[r2SCAN] Ba4Pd3 [I-43d]: L* value = 68, a* coordinate in CIELAB color space = 10, CIE b* = -8, C* = 13
[r2SCAN] La5Pd2Ge5 [C2/m]: L* value = 74, a* coordinate in CIELAB color space = 1, CIE b* = -1, C* = 2
[r2SCAN] Ti2V2Co [I4/mmm]: L* value = 80, a* coordinate in CIELAB color space = 2, CIE b* = 5, C* = 5
[r2SCAN] cubic RuV15 [Pm-3m, No. 221]: L* value = 79, a* coordinate in CIELAB color space = -1, CIE b* = 2, C* = 2
[r2SCAN] LaNiPdGa2 [P4/nmm]: L* value = 79, a* coordinate in CIELAB color space = 1, CIE b* = 8, C* = 8
[r2SCAN] orthorhombic In4PdY [Cmcm, No. 63]: L* value = 85, a* coordinate in CIELAB color space = -1, CIE b* = 2, C* = 3
[r2SCAN] triclinic AlNiZr2 [P-1, No. 2]: L* value = 78, a* coordinate in CIELAB color space = 2, CIE b* = 4, C* = 4
[r2SCAN] trigonal In2Li7 [P-3m1, No. 164]: L* value = 86, a* coordinate in CIELAB color space = 1, CIE b* = 39, C* = 39
[r2SCAN] Sr3LaZn4 [P4/mmm]: L* value = 83, a* coordinate in CIELAB color space = -3, CIE b* = 1, C* = 3
[r2SCAN] monoclinic Ni2Ca3As4 [C2/m, No. 12]: L* value = 72, a* coordinate in CIELAB color space = 1, CIE b* = 3, C* = 3
[r2SCAN] ScHf5Rh6 [Cmmm]: L* value = 66, a* coordinate in CIELAB color space = 15, CIE b* = 7, C* = 16
[r2SCAN] orthorhombic InAg2 [Cmcm, No. 63]: L* value = 84, a* coordinate in CIELAB color space = 0.00, CIE b* = -4, C* = 4
[r2SCAN+rVV10] In2Te3 [P-3m1]: L* value = 72, a* coordinate in CIELAB color space = -5, CIE b* = -2, C* = 5
[r2SCAN] cubic Ni6La6P17 [I-43m, No. 217]: L* value = 75, a* coordinate in CIELAB color space = -5, CIE b* = 4, C* = 6
[r2SCAN] cubic Co7Mg4P6 [Im-3m, No. 229]: L* value = 79, a* coordinate in CIELAB color space = -2, CIE b* = 4, C* = 4
[r2SCAN+rVV10] monoclinic In2SrBa2Sb4 [C2/m, No. 12]: L* value = 70, a* coordinate in CIELAB color space = -1, CIE b* = -2, C* = 2